compound, symmetry, method, result
La5RhZn4, P4/mmm, DFT-r2SCAN, unscreened plasma energy of free electrons 3.53 eV; least unscreened plasma energy over polarisations 2.64 eV; lowest plasmon 11.63 eV; plasmonic quality −ε1/ε2 at 633 nm 0.05; sunlight absorbed by an opaque piece 38 %; daylight through a 10 nm film 21 %
Ag6GaSb, P4/mmm, DFT-r2SCAN, unscreened plasma energy of free electrons 6.42 eV; least unscreened plasma energy over polarisations 5.54 eV; plasmonic quality −ε1/ε2 at 633 nm 0.96; sunlight absorbed by an opaque piece 25 %; daylight through a 10 nm film 32 %; width of hyperbolic range 0.00 eV
Y3RhPd2In3, P-62m, DFT-r2SCAN, unscreened plasma energy of free electrons 3.80 eV; least unscreened plasma energy over polarisations 3.50 eV; lowest plasmon 12.63 eV; sunlight absorbed by an opaque piece 44 %; daylight through a 10 nm film 32 %; width of hyperbolic range 0.00 eV
ordered Mg1.5Zn0.5Cu, P4/mmm, DFT-r2SCAN, unscreened plasma energy of free electrons 8.13 eV; least unscreened plasma energy over polarisations 7.98 eV; lowest plasmon 12.00 eV; plasmonic quality −ε1/ε2 at 633 nm 2.1; sunlight absorbed by an opaque piece 16 %; daylight through a 10 nm film 22 %
ZrZn3, P63/mmc, DFT-r2SCAN, unscreened plasma energy of free electrons 4.21 eV; least unscreened plasma energy over polarisations 4.00 eV; lowest plasmon 14.92 eV; plasmonic quality −ε1/ε2 at 633 nm 0.03; sunlight absorbed by an opaque piece 44 %; daylight through a 10 nm film 28 %
Ca2Pt6AlB, R-3m, DFT-r2SCAN, unscreened plasma energy of free electrons 4.01 eV; least unscreened plasma energy over polarisations 3.89 eV; sunlight absorbed by an opaque piece 46 %; daylight through a 10 nm film 24 %; width of hyperbolic range 0.00 eV; mean interband ε2 from 800 to 2500 nm 23
Ba4Cu3Au, Pmm2, DFT-r2SCAN, unscreened plasma energy of free electrons 3.13 eV; least unscreened plasma energy over polarisations 2.51 eV; lowest plasmon 6.81 eV; plasmonic quality −ε1/ε2 at 633 nm 0.54; sunlight absorbed by an opaque piece 43 %; daylight through a 10 nm film 45 %
BaPdAgSn2, P4/nmm, DFT-r2SCAN, unscreened plasma energy of free electrons 4.72 eV; least unscreened plasma energy over polarisations 3.84 eV; lowest plasmon 10.95 eV; plasmonic quality −ε1/ε2 at 633 nm 0.75; sunlight absorbed by an opaque piece 38 %; daylight through a 10 nm film 45 %
YIrAl, Pbcm, DFT-r2SCAN, unscreened plasma energy of free electrons 3.48 eV; least unscreened plasma energy over polarisations 2.06 eV; lowest plasmon 16.21 eV; sunlight absorbed by an opaque piece 47 %; daylight through a 10 nm film 24 %; width of hyperbolic range 0.00 eV
Zr6AuZn5, Immm, DFT-r2SCAN, unscreened plasma energy of free electrons 2.33 eV; least unscreened plasma energy over polarisations 2.11 eV; lowest plasmon 14.69 eV; sunlight absorbed by an opaque piece 45 %; daylight through a 10 nm film 21 %; width of hyperbolic range 0.00 eV
Ti2RhAu, P4/mmm, DFT-r2SCAN, unscreened plasma energy of free electrons 3.96 eV; least unscreened plasma energy over polarisations 2.89 eV; lowest plasmon 11.09 eV; plasmonic quality −ε1/ε2 at 633 nm 0.30; sunlight absorbed by an opaque piece 39 %; daylight through a 10 nm film 31 %
La2NiPt3Sn4, P-4m2, DFT-r2SCAN, unscreened plasma energy of free electrons 4.24 eV; least unscreened plasma energy over polarisations 3.03 eV; lowest plasmon 12.85 eV; plasmonic quality −ε1/ε2 at 633 nm 0.09; sunlight absorbed by an opaque piece 44 %; daylight through a 10 nm film 34 %
AgIn2Te4, I-4, r²SCAN+rVV10, unscreened plasma energy of free electrons 2.71 eV; least unscreened plasma energy over polarisations 2.65 eV; lowest plasmon 14.07 eV; sunlight absorbed by an opaque piece 69 %; daylight through a 10 nm film 55 %; width of hyperbolic range 0.00 eV
SrPdZnGe2, I-4m2, DFT-r2SCAN, unscreened plasma energy of free electrons 5.18 eV; least unscreened plasma energy over polarisations 4.90 eV; lowest plasmon 13.64 eV; sunlight absorbed by an opaque piece 46 %; daylight through a 10 nm film 35 %; width of hyperbolic range 0.00 eV
Ba3Ag2Al4, C2/m, DFT-r2SCAN, unscreened plasma energy of free electrons 2.48 eV; least unscreened plasma energy over polarisations 1.78 eV; lowest plasmon 9.34 eV; sunlight absorbed by an opaque piece 49 %; daylight through a 10 nm film 32 %; width of hyperbolic range 0.00 eV
B2 YCd, Pm-3m, DFT-r2SCAN, unscreened plasma energy of free electrons 4.35 eV; lowest plasmon 12.18 eV; sunlight absorbed by an opaque piece 48 %; daylight through a 10 nm film 29 %; mean interband ε2 from 800 to 2500 nm 12